{"compound": "CoNiAs", "space_group": "F-43m", "method": "r2SCAN meta-GGA", "cell volume V (Z = 4) [Å³]": 157.6, "volume per atom [Å³]": 13.13}
{"compound": "Zn₂Cd₂S₂SeTe", "space_group": "Fmm2", "method": "GAM", "unit-cell volume [Å³]": 874.5, "number of formula units Z": 4, "volume per atom [Å³]": 27.33}
{"compound": "CaAgCu", "space_group": "P4/nmm", "method": "MACE-MPA-0 (machine-learned potential)", "conventional cell volume (Z = 2) [Å³]": 131.1}
{"compound": "MgYAlSn₂", "space_group": "P3m1", "method": "r2SCAN+SOC", "conventional cell volume [Å³]": 130.8, "number of atoms in the cell": 5}
{"compound": "cubic perovskite strontium hafnate", "method": "DFT-LDA", "cell volume [Å³]": 66.32, "number of formula units Z": 1}
{"compound": "magnesium ditelluride (MgTe₂)", "space_group": "I4/mcm", "method": "PET-OMAD-S (machine-learned potential)", "conventional cell volume [Å³]": 318.4, "number of atoms in the cell": 12, "volume per atom [Å³]": 26.53}
{"compound": "Mn₃Co₃Ni₂", "space_group": "Immm", "method": "DFT (PBEsol)", "unit cell volume [Å³]": 174.1, "number of formula units Z": 2}
{"compound": "PdPb₂", "space_group": "Fm3̄m", "method": "DFT (PBEsol)", "unit cell volume [Å³]": 299.3, "number of atoms in the cell": 12}
{"compound": "RuAl₂", "space_group": "Fddd", "method": "DFT-LDA", "volume of the unit cell (Z = 8) [Å³]": 321.3}
{"compound": "Sc₂Zn₃Ge", "space_group": "R3̄m", "method": "r2SCAN meta-GGA", "cell volume (hexagonal axes) [Å³]": 300.5, "number of atoms in the cell": 18}
{"compound": "alpha-potassium carbonate", "space_group": "P6₃/mmc", "method": "DFT (PBE)", "conventional cell volume [Å³]": 206.8, "number of formula units Z": 2}
{"compound": "Zr₈CN", "space_group": "Fm3̄m", "method": "r2SCAN meta-GGA", "unit-cell volume (Z = 4) [Å³]": 775.9, "volume per atom [Å³]": 19.40}
{"compound": "LiCaAlF6", "space_group": "P-31c", "method": "r2SCAN+rVV10", "cell volume V (18 atoms) [Å³]": 205.2}
{"compound": "rock salt rubidium chloride", "method": "DFT-LDA", "volume of the unit cell [Å³]": 259.4, "number of formula units Z": 4}
{"compound": "MgBi₂O₆", "space_group": "P3̄1m", "method": "HSE06 hybrid DFT", "cell volume V [Å³]": 115.4, "number of atoms in the cell": 9, "volume per atom [Å³]": 12.83}
{"compound": "monoclinic hafnium oxide", "method": "SCAN", "volume of the conventional unit cell [Å³]": 136.7, "number of formula units Z": 4, "volume per atom [Å³]": 11.39}
{"compound": "Ba₂MgF₆", "space_group": "I4/mmm", "method": "r2SCAN meta-GGA", "unit cell volume [Å³]": 266.5, "number of formula units Z": 2, "volume per atom [Å³]": 14.81}
{"compound": "HgSc(CO₃)₂", "space_group": "P1̄", "method": "r2SCAN meta-GGA", "conventional cell volume [Å³]": 245.8, "number of formula units Z": 2}
{"compound": "Sr₄MgZnSb₃As", "space_group": "Cm", "method": "HSE06 hybrid DFT", "volume of the conventional unit cell [Å³]": 640.3, "number of formula units Z": 2}
{"compound": "W3NbSe2Te6", "space_group": "Pm", "method": "rev-vdW-DF2", "unit cell volume (Z = 1) [Å³]": 307.2}
{"compound": "Na2TlPuO6", "space_group": "P21/c", "method": "r2SCAN meta-GGA", "unit cell volume (20 atoms) [Å³]": 273.2, "volume per atom [Å³]": 13.66}
{"compound": "LaCoRhPt₃", "space_group": "Imma", "method": "HSE06 hybrid DFT", "remark": "not the ground state", "unit-cell volume (24 atoms) [Å³]": 432.4, "volume per atom [Å³]": 18.02}
{"compound": "LuAgMo₂O₈", "space_group": "P3̄m1", "method": "r2SCAN meta-GGA", "cell volume [Å³]": 196.7, "number of formula units Z": 1}
{"compound": "Ga₃O₃(PO₄)", "space_group": "R3m", "method": "DFT (PBE)", "volume of the unit cell (hexagonal axes, 33 atoms) [Å³]": 379.2, "volume per atom [Å³]": 11.49}